Simulation summary

formula  symmetry  case  functional  V/N [Å³ per atom]
Ga6AsP5  C222  ε_[010] = +0.8%, uniaxial  r2SCAN  21